Formula; Symmetry; Functional; Result
CaNbO6W; Pc; r2SCAN+U; "mean Bader charge (Ca) 1.61 e; mean Bader charge (Nb) 2.84 e; mean Bader charge (W) 2.93 e; mean Bader charge (O) -1.23 e"
In2O6Rb3Tl; C2/m; r²SCAN; "mean Bader charge (Rb) 0.82 e; mean Bader charge (Tl) 1.49 e; mean Bader charge (In) 1.87 e; mean Bader charge (O) -1.28 e"
Sn6AsTe3Se2; C2/m; r2SCAN+rVV10; "mean Bader charge (Sn) 0.76 e; mean Bader charge (As) -0.85 e; mean Bader charge (Te) -0.66 e; mean Bader charge (Se) -0.87 e"
Ir2Mg2Ti; Cmmm; r²SCAN; "mean Bader charge (Mg) 1.31 e; mean Bader charge (Ti) 1.61 e; mean Bader charge (Ir) -2.11 e"
ClMoO4Yb; P-1; r²SCAN; "mean Bader charge (Yb) 2.23 e; mean Bader charge (Mo) 2.77 e; mean Bader charge (O) -1.07 e; mean Bader charge (Cl) -0.71 e"
Br9K3Ru2; P63/m; r2SCAN+rVV10; "mean Bader charge (K) 0.86 e; mean Bader charge (Ru) 0.86 e; mean Bader charge (Br) -0.48 e"
Cu3Sc; Pm-3n; r²SCAN; "mean Bader charge (Sc) 1.52 e; mean Bader charge (Cu) -0.51 e"
BaNpPdTe3; P21/m; r2SCAN+rVV10; "mean Bader charge (Ba) 1.39 e; mean Bader charge (Pd) -0.25 e; mean Bader charge (Np) 1.65 e; mean Bader charge (Te) -0.93 e"
C13H13ClN4O6; P-1; r2SCAN+rVV10; "mean Bader charge (C) 0.39 e; mean Bader charge (H) 0.17 e; mean Bader charge (O) -1.02 e; mean Bader charge (N) -1.14 e; mean Bader charge (Cl) 3.30 e"
Co3Th; R-3m; r²SCAN; "mean Bader charge (Th) 1.30 e; mean Bader charge (Co) -0.43 e"
PdPtV; Cmcm; r²SCAN; "mean Bader charge (V) 1.18 e; mean Bader charge (Pd) -0.21 e; mean Bader charge (Pt) -0.97 e"
Ac4Al3NiO12; I4/mmm; r2SCAN+U; "mean Bader charge (Ni) 1.47 e; mean Bader charge (Al) 2.59 e; mean Bader charge (Ac) 2.28 e; mean Bader charge (O) -1.53 e"